First-principles data

## monoclinic Cu<sub>2</sub>CoSiO<sub>5</sub> (C2/m), temperature: 300
Boltzmann equation in the hybrid HSE06 results
remark: without scattering by spins
average κ<sub>L</sub> at room temperature (HSE06, BTE): 2.92 W/m-K
lattice thermal conductivity along the least conductive direction at room temperature (BTE, HSE06): 1.69 W/m-K
κ<sub>L</sub> anisotropy (max/min) at room temperature from the HSE06 phonon BTE: 2.53

## trigonal WSiP<sub>3</sub> (P-3m1), temperature: 300
Boltzmann equation in the hybrid HSE06+D3 results
average κ<sub>L</sub> at room temperature (HSE06, BTE): 61.63 W/m-K
average phonon linewidth as a percentage of frequency at room temperature from a BTE calculation at the HSE06 level: 0.20 %
relative weight of the Wigner coherence term in κ<sub>lat</sub> at room temperature (BTE with the HSE06 hybrid functional): 0.00 %

## NiMnO2 (R-3m), temperature: 300, grain: 20
Boltzmann equation in the hybrid HSE06 results
remark: without scattering by spins
average κ<sub>L</sub> at room temperature (HSE06, BTE): 16.48 W/m-K
lattice thermal conductivity along the least conductive direction at room temperature (BTE, HSE06): 15.78 W/m-K
κ<sub>L</sub> anisotropy (max/min) at room temperature from the HSE06 phonon BTE: 1.13
κ<sub>l</sub>,avg (HSE06, T = 300 K, grain size 20 nm): 6.5 W/m-K

## andalusite (Al<sub>2</sub>SiO<sub>5</sub>), temperature: 300
Boltzmann equation in the hybrid HSE06 results
average κ<sub>L</sub> at room temperature (HSE06, BTE): 10.03 W/m-K
HSE06 lattice thermal conductivity along the least conductive direction at room temperature: 6.70 W/m-K
κ<sub>L</sub> anisotropy (max/min) at room temperature from the HSE06 phonon BTE: 1.93
average phonon linewidth as a percentage of frequency at room temperature from a BTE calculation at the HSE06 level: 2.23 %
relative weight of the Wigner coherence term in κ<sub>lat</sub> at room temperature (BTE with the HSE06 hybrid functional): 8.66 %
measured: thermal conductivity 7.57 W/(m K) (andalusite, polycrystal, 298 K)